{"formula": "La3Zn2Ga3", "sg": "Cmcm", "xc": "r2SCAN", "mean interband ε2 from 800 to 2500 nm": 38}
{"formula": "ZB indium monophosphide", "case": "Sn_In-V_In pair", "xc": "HSE06", "remark": "Sn_In–v_In(+1) can rearrange into a lower defect; Sn_In–v_In can rearrange into a lower defect; v_In(0) can rearrange into a lower defect; the host may rearrange around v_In(0); v_In can rearrange into a lower defect", "binding energy (positive if they attract) (Sn_In(+1) + v_In(0) → Sn_In–v_In(+1)) [eV]": 0.01}